DFT results

crystal; space group; case; theory; remark; result; expt.
rhombohedral Mn5Al8; -; at 300 K; r²SCAN; "metallic, and in good metals electrons carry most of the heat; the lattice part leaves out scattering by electrons, so may be too high"; "lattice thermal conductivity 2.6 W/(m K); isotopically pure lattice thermal conductivity 2.6 W/(m K); lattice thermal conductivity in 100 nm grains 2.0 W/(m K); lattice thermal diffusivity 1.0 mm²/s; isochoric heat capacity 2.55 MJ/(m³ K); heat capacity weighted anharmonic linewidth percent of frequency 1.9"; -
Eu3Ta2O8 (112); I4_1/a; -; r²SCAN; -; surface energy 0.83 J/m²; -
Pd5Te4; I4/m; -; r2SCAN+rVV10; -; volume 20.9 Å³ per atom; -
InPO4(011) (Cmcm)/4H SiC(11-20); -; -; r2SCAN+rVV10; -; "work of separation 1.83 J/m²; shortest distance across 1.68 Å; interface dipole 0.974 eV"; -
CoAs2; Pnnm; -; r²SCAN; -; "absorption of a small sphere in water (400 to 700 nm) 5.3 μm²/μm³; absorption of a small sphere in water (700 to 1350 nm) 2.5 μm²/μm³"; -
Ni8Sn2Ge; Immm; -; r²SCAN; -; volume 12.9 Å³ per atom; -
ordered Hf0.5Zr0.5O2; Pc; lanthanum dopant on a hafnium site, an ordered alloy; PBE0; "the host may rearrange around La_Hf(+1); the host may rearrange around La_Hf(+2)"; transition level above valence band (+2/+1) 0.77 eV; -
Ba3Fe2O5Br2; I2_13; -; r2SCAN + SOC; -; orbital moments (spins along a, Fe) 0.013 μB; -
GaGeAsSe; P3m1; p-type conduction; HSE06 + SOC; -; "Seebeck coefficient at 900 K (doping 1e+18 per cm³) 532 μV/K; Seebeck coefficient at 900 K (doping 1e+19 per cm³) 345 μV/K; Seebeck coefficient at 900 K (doping 1e+20 per cm³) 164 μV/K"; -
Tl4Zr6CCl18; C2/m; -; r2SCAN+rVV10; -; "nearest neighbours (Zr–C) 2.28 Å; nearest neighbours (Zr–Cl) 2.52 Å; nearest neighbours (Tl–Cl) 3.04 Å"; -
HoCoSi2; Cmcm; -; r²SCAN; -; "wavelength (dip in reflectance) 570 nm; reflectance (dip in reflectance) 38 %"; -
ZnS2O6F2; P-3; -; r2SCAN+rVV10; -; "elastic constant (C11) 62.1 GPa; elastic constant (C12) 6.2 GPa; elastic constant (C13) 14.7 GPa; elastic constant (C33) 31.6 GPa; elastic constant (C44) 16.7 GPa; elastic constant (C14) -5.4 GPa"; -
CrFeRu2; P4/mmm; -; r²SCAN; -; "resistivity times mean free path along worst axis 7.12 ×10⁻¹⁶ Ω m²; spin polarisation of current -7 %"; -
Ti5GaSb2; I4/mcm; -; r²SCAN; -; "highest phonon frequency 341 cm-1; mean phonon frequency 192 cm-1; Debye temperature of the mean phonon frequency 369 K; widest phonon gap 0 cm-1; zero point energy 35.8 meV/atom; isochoric specific heat at 298 K 0.334 J/(g K)"; -
Ag2Al2SeS3; C2; Se on Al's site; HSE06; further charges may be stable; "transition level above valence band (+1/0) 0.89 eV; transition level below conduction band (+1/0) 2.03 eV; transition level above valence band (0/-1) 1.26 eV; transition level below conduction band (0/-1) 1.65 eV; transition level above valence band (-1/-3) 2.67 eV; transition level below conduction band (-1/-3) 0.24 eV"; -
Y2Ni4Ga3Sn; P-4m2; -; r²SCAN; -; "magnetisation 0.047 T; spin polarisation at Fermi level -5 %"; -
La2N2Se; C2/c; holes; HSE06 + SOC; -; "Seebeck coefficient at 300 K (doping 1e+18 per cm³) 593 μV/K; Seebeck coefficient at 300 K (doping 1e+19 per cm³) 395 μV/K; Seebeck coefficient at 300 K (doping 1e+20 per cm³) 205 μV/K; Seebeck coefficient at 300 K (doping 1e+21 per cm³) 44 μV/K"; -
TlInS2-III; P63/mmc; at 300 K; r²SCAN; -; "lattice thermal conductivity within one 100 nm grain (a) 1.2 W/(m K); lattice thermal conductivity within one 100 nm grain (b) 1.2 W/(m K); lattice thermal conductivity within one 100 nm grain (c) 0.74 W/(m K)"; -
β-YSF; -; -; r²SCAN; "has imaginary modes; without LO-TO splitting"; highest zone-center phonon frequency 496 cm⁻¹; -
GeSe3; P2_1/m; -; r2SCAN+rVV10; -; "density 5.20 g/cm³; energy above competing phases 173 meV/atom; cohesive energy 3.09 eV/atom"; Ge0.25Se0.75 (alloy, amorphous): density 4.35 g/cm³
ordered Ta2.2Nb0.8B4; Immm; -; r²SCAN; -; "states at the Fermi level per eV per atom of its element (Ta 5d) 0.46; states at the Fermi level per eV per atom of its element (Nb 4d) 0.55; states at the Fermi level per eV per atom of its element (B 2p) 0.071"; -
Zr2TiCo6Sn3; Immm; -; r²SCAN; -; volume 14.9 Å³ per atom; -
C-type Y2O3; -; -; rVV10; -; formation energy -3.80 eV per atom; formation enthalpy -1905.3 kJ/mol, or -3.9494 eV/atom (298 K)
Zr2Au2In; P4/mbm; -; r²SCAN; -; states at Fermi level with spin-orbit coupling 0.49 per eV per atom; -